## LaEuAl2O6 (Imm2)
HSE results
theoretical band gap: 2.3 eV